DFT results

compound  symmetry  system  theory  remark  formation energy with Fermi level in mid gap [eV]
monoclinic CsOH·3H2O  #14  interstitial Cu atom (Cu_{i}), in the growth limit that most favours this defect  r²SCAN+rVV10 with HSE06 band edges  further charges may be stable  1.49
SrCaNF  R3m  Sr on Ca's site, in the growth that favours it most  r²SCAN with HSE06 band edges  -  -0.02
GeS2  P42/nmc  Al on Ge's site, in the growth that favours it most  r²SCAN+rVV10 with HSE06 band edges  further charges may be stable  0.34
B1 LiH  -  interstitial Cu atom (Cu_{i}), in the growth limit that most favours this defect  r²SCAN with HSE06 band edges  -  1.18
rhombohedral ordered Ga1.5Al0.5O3  #148  Al-on-Ga antisite defect (AlGa), 6c site at fractional coordinates (0, 0, 0.07), growth optimized for forming this defect  r²SCAN with HSE06 band edges  Its formation energy is below zero at every Fermi level, so either the crystal takes up this defect in bulk, or a competing phase that would limit it isn't listed  -0.16
orthorhombic Li6NBr3  #73  Li monovacancy (VLi), 16f (0.11, 0.11, 0.46), growth conditions giving the lowest defect formation energy  r²SCAN with HSE06 band edges  -  1.75
monoclinic silver cadmium aluminum telluride AgCdAlTe3  #8  interstitial H atom (H_{i}), in the growth limit that most favours this defect  r²SCAN+rVV10 with HSE06 band edges  -  1.40
orthorhombic lanthanum zinc oxide La2Zn2O5  #62  O monovacancy (VO), 8d site (0.21, 0.52, 0.29), growth conditions most favorable to the defect  r²SCAN with HSE06 band edges  further charges may be stable  1.14
tetragonal silver mercury gallium sulfide AgHg2GaS4  #121  Ga monovacancy (VGa), in the growth limit that most favours this defect  r²SCAN with HSE06 band edges  further charges may be stable  1.64
PtSnSe  Pca21  Pt vacancy, in the growth that favours it most  r²SCAN with HSE06 band edges  further charges may be stable  2.10
orthorhombic Ag2BiSbSe4  #74  substitutional Co impurity at the Sb site (CoSb), in the growth limit that most favours this defect  r²SCAN with HSE06 band edges  further charges may be stable  0.43
cubic ordered Mg0.75Zn0.25O  #221  substitutional Al impurity at the Zn site (AlZn), in the growth limit that most favours this defect  r²SCAN with HSE06 band edges  -  -0.24
pseudocubic Si3P4  #215  substitutional O impurity at the P site (OP), in the growth limit that most favours this defect  r²SCAN with HSE06 band edges  -  2.38
orthorhombic Ta2Sb2S7  #44  S monovacancy (VS), defect at 4d (0, 0.31, 0.18), synthesis conditions under which it forms most readily  r²SCAN+rVV10 with HSE06 band edges  further charges may be stable  0.08
CdZn3Se4  Amm2  Li on Cd's site, in the growth that favours it most  r²SCAN+rVV10 with HSE06 band edges  -  -0.06
perovskite BaZrS3  -  S self-interstitial (S_{i}), in the growth limit that most favours this defect  r²SCAN+rVV10 with HSE06 band edges  further charges may be stable  0.95
gamma-Si3N4  Fd-3m  Ti on Si's site, site 8a at 0.12 0.12 0.12, in the growth that favours it most  r²SCAN with HSE06 band edges  -  1.95
tetragonal BaCuSF  #129  substitutional O impurity at the F site (OF), in the growth limit that most favours this defect  r²SCAN with HSE06 band edges  -  0.37
triclinic ordered In0.25Ga1.75O3  #2  Ga monovacancy (VGa), most favourable growth environment for this defect, position 2i, (x, y, z) = (0.16, 0.67, 0.05)  r²SCAN with HSE06 band edges  -  5.51
monoclinic strontium scandium aluminum oxide Sr6Sc2Al4O15  #5  substitutional Fe impurity at the Sc site (FeSc), in the growth limit that most favours this defect  r²SCAN with HSE06 band edges  -  0.75
orthorhombic silver bismuth indium sulfide AgBi2InS5  #36  substitutional Sn impurity at the Bi site (SnBi), Wyckoff 4a (0, 0.35, 0.28), at the chemical potential limit that most favors the defect  r²SCAN with HSE06 band edges  further charges may be stable  0.16
cerussite (PbCO3)  -  O self-interstitial (O_{i}), in the growth limit that most favours this defect  r²SCAN with HSE06 band edges  -  1.63
LiAl(NH2)4  P21/c  Al on Li's site, in equilibrium with the phases into which the crystal would decompose  r²SCAN+rVV10 with HSE06 band edges  further charges may be stable  1.92
8H-ZnS  -  S-on-Zn antisite defect (SZn), growth environment in which the defect forms most readily, lattice site 2b (1/3, 2/3, 0.75)  r²SCAN with HSE06 band edges  -  2.37